Compound, Symmetry, System, Theory, Bulk modulus [GPa]
VPdPt, Pmmn, superlattice period 2 + 2, r2SCAN meta-GGA, 239
Al5SbTe2, I-42m, -, r2SCAN+rVV10, 47
ScNi9Ge2, P4/mmm, -, r2SCAN meta-GGA, 194
K3La(AsO4)2, P21, -, r2SCAN meta-GGA, 50
Sr5N2S2, C2/m, -, r2SCAN+rVV10, 54
ThBC, P4_122, -, r2SCAN meta-GGA, 134
Y5AuZn4, P4/mmm, -, r2SCAN meta-GGA, 70
V4AlC2S, P-6m2, -, r2SCAN meta-GGA, 191
NiSb2F8, C2/c, -, r2SCAN+U, 16
LaLuTa2O8, C2, -, GGA-PBEsol, 156
full-Heusler Fe2TaAl, -, -, r2SCAN meta-GGA, 239
Sr2GaVO6, Fm-3m, -, r2SCAN meta-GGA, 185